AgSbH$_{4}$F$_{2}$ (I4/mmm, no. 139) | DFT (LDA) (remark: doubtful: it includes the strain energy of another functional's geometry) | mixing enthalpy with respect to Fm-3m AgSbF$_{6}$ and Fm-3m AgSbH$_{6}$ -3.395 meV per atom